PtV₂C [P6₃/mmc]; r2SCAN meta-GGA; imaginary part of the interband dielectric function at 0.5 eV 55; imaginary part of the interband dielectric function at 0.75 eV 41; imaginary part of the interband dielectric function at 1 eV 49; imaginary part of the interband dielectric function at 1.25 eV 34; imaginary part of the interband dielectric function at 1.5 eV 31; imaginary part of the interband dielectric function at 2 eV 38
Al₉Pd₄Sc₁₁ [Cmmm]; r2SCAN meta-GGA; imaginary part of the interband dielectric function at 3 eV 12; imaginary part of the interband dielectric function at 5 eV 8.3
Al₈AgSc₂ [P4/mmm]; r2SCAN meta-GGA; imaginary part of the interband dielectric function at 0.5 eV 49; imaginary part of the interband dielectric function at 0.75 eV 43; imaginary part of the interband dielectric function at 1 eV 28; imaginary part of the interband dielectric function at 1.25 eV 29; imaginary part of the interband dielectric function at 1.5 eV 25; imaginary part of the interband dielectric function at 2 eV 28
PtCaSr [Pnma]; r2SCAN meta-GGA; imaginary part of the interband dielectric function at 3 eV 4.7; imaginary part of the interband dielectric function at 5 eV 6.0
ZrSn2 [Fddd]; r2SCAN meta-GGA; imaginary part of the interband dielectric function at 0.5 eV 31; imaginary part of the interband dielectric function at 0.75 eV 40; imaginary part of the interband dielectric function at 1 eV 27; imaginary part of the interband dielectric function at 1.25 eV 26; imaginary part of the interband dielectric function at 1.5 eV 27; imaginary part of the interband dielectric function at 2 eV 22
Cu₂Mg₂La [C2/m]; r2SCAN meta-GGA; imaginary part of the interband dielectric function at 3 eV 7.8; imaginary part of the interband dielectric function at 5 eV 4.7
SnPt₄Mg₃ [I4/mmm]; r2SCAN meta-GGA; imaginary part of the interband dielectric function at 3 eV 14; imaginary part of the interband dielectric function at 5 eV 6.4
ScNi3 [P63/mmc]; r2SCAN meta-GGA; imaginary part of the interband dielectric function at 3 eV 14; imaginary part of the interband dielectric function at 5 eV 7.7
Zr₄As₃P [P-3m1]; r2SCAN meta-GGA; imaginary part of the interband dielectric function at 0.5 eV 48; imaginary part of the interband dielectric function at 0.75 eV 40; imaginary part of the interband dielectric function at 1 eV 34; imaginary part of the interband dielectric function at 1.25 eV 29; imaginary part of the interband dielectric function at 1.5 eV 24; imaginary part of the interband dielectric function at 2 eV 18
Ni₃Sc₂Si₄ [Cmce]; r2SCAN meta-GGA; imaginary part of the interband dielectric function at 0.5 eV 73; imaginary part of the interband dielectric function at 0.75 eV 38; imaginary part of the interband dielectric function at 1 eV 32; imaginary part of the interband dielectric function at 1.25 eV 30; imaginary part of the interband dielectric function at 1.5 eV 26; imaginary part of the interband dielectric function at 2 eV 19
Mg6HgCd2 [P-62m]; r2SCAN meta-GGA; imaginary part of the interband dielectric function at 3 eV 5.2; imaginary part of the interband dielectric function at 5 eV 1.2
Cu₂Pd₄Mg₂B [I4/mmm]; r2SCAN meta-GGA; imaginary part of the interband dielectric function at 0.5 eV 83; imaginary part of the interband dielectric function at 0.75 eV 40; imaginary part of the interband dielectric function at 1 eV 25; imaginary part of the interband dielectric function at 1.25 eV 20; imaginary part of the interband dielectric function at 1.5 eV 20; imaginary part of the interband dielectric function at 2 eV 19
Cu3Te2 [P4mm]; r2SCAN meta-GGA; imaginary part of the interband dielectric function at 3 eV 12; imaginary part of the interband dielectric function at 5 eV 9.7
Ga₅Rh₆Hf [Cmmm]; r2SCAN meta-GGA; imaginary part of the interband dielectric function at 0.5 eV 34; imaginary part of the interband dielectric function at 0.75 eV 25; imaginary part of the interband dielectric function at 1 eV 26; imaginary part of the interband dielectric function at 1.25 eV 22; imaginary part of the interband dielectric function at 1.5 eV 19; imaginary part of the interband dielectric function at 2 eV 15
Ag₅Sb₃ [Cmmm]; r2SCAN meta-GGA; imaginary part of the interband dielectric function at 0.5 eV 76; imaginary part of the interband dielectric function at 0.75 eV 50; imaginary part of the interband dielectric function at 1 eV 49; imaginary part of the interband dielectric function at 1.25 eV 44; imaginary part of the interband dielectric function at 1.5 eV 31; imaginary part of the interband dielectric function at 2 eV 18
Ca2Zn3In [Fmmm]; r2SCAN meta-GGA; imaginary part of the interband dielectric function at 3 eV 5.3; imaginary part of the interband dielectric function at 5 eV 4.9